Calculated properties

Within r2SCAN with HSE06 band edges, an O antisite on the Se site (O_Se) in tetragonal Y2Hf2O5Se2 [I4/mmm] (at the allowed chemical potentials that minimize its formation energy) is found to have a defect formation energy E^f for a mid-gap Fermi level of 1.71 eV.

Within r²SCAN, Y3MnPd12 [P4/mmm] is found to have a D(EF) of 0.56 per eV per atom.

The (01-12) surface of rhombohedral Sr3IrO6 [R-3] (top layer Sr, then 2 O, Sr and 2 O) was studied in r²SCAN, where its direction-averaged surface stress (tensile positive) equals -0.2 N/m.

rhombohedral CaPdSb2O6 [R3] was studied in GGA-PBEsol, where its wavenumber of the lowest-lying optical phonon at the Brillouin zone centre (negative if imaginary) equals 81.88 cm⁻¹.

Within r2SCAN+D3(BJ)-ATM, orthorhombic Al4NP2As [Pmm2] (under uniaxial strain of +0.5% in the [001] direction) is found to have a theoretical VBM–CBM gap of 1.19 eV.

orthorhombic LaCu6Zn6 [Immm] was studied in r²SCAN, where its electron occupation of the 5d subshell per lanthanum atom equals 3.0, its normalized first moment of the occupied La 5d projected density of states about EF equals -2.38 eV, its electron occupation of the 4f subshell per lanthanum atom equals 0.2, its normalized first moment of the occupied La 4f projected density of states about EF equals -2.23 eV, its electron occupation of the 3d subshell per copper atom equals 9.8 and its normalized first moment of the occupied Cu 3d projected density of states about EF equals -3.19 eV.

orthorhombic Pd2Bi2Te [Cmc21] was studied in r²SCAN, where its interband contribution to ε2 at 3 eV equals 13 and its interband contribution to ε2 at 5 eV equals 6.5.

the BeS(110) (F-43m)/SnSe2(0001) (P-3m1) interface was studied in r2SCAN+rVV10 with HSE06 band edges, where its valence band offset of the film with respect to the substrate equals -0.58 eV and its conduction band offset of the film with respect to the substrate equals 2.23 eV.

Within r2SCAN+U and HSE06, tetragonal GaSnMoO6 [P42nm] is found to have a highest polar LO phonon frequency of 789 cm⁻¹.

tetragonal Y2NiAl4Si2 [I4/mmm] was studied in GGA-PBEsol, where its C44 equals 63.37 GPa, its Poisson's ratio from the Hill-averaged bulk and shear moduli equals 0.218, its longitudinal wave velocity of the polycrystalline aggregate equals 6.823 km s⁻¹, its polycrystalline shear wave velocity equals 4.099 km s⁻¹ and its ΘD (elastic) equals 518.8 K.

monoclinic C9H5BrO2 [P21] was studied in r2SCAN+rVV10, where its Vzz at the Br nucleus equals 73.4 ×10²¹ V/m², its Br-site field-gradient asymmetry parameter equals 0.05, its magnitude of CQ(Br) equals 548 MHz and its highest NQR transition frequency for Br equals 274 MHz.

Within r²SCAN, ScInTe2 [R-3m] is found to have a κ-weighted median phonon MFP (r2SCAN, BTE, 300 K) of 6.3 nm and a fractional four-phonon contribution to the inverse lifetime of heat-carrying phonons at 300 K from Boltzmann transport theory at the r2SCAN level of 23.0 %.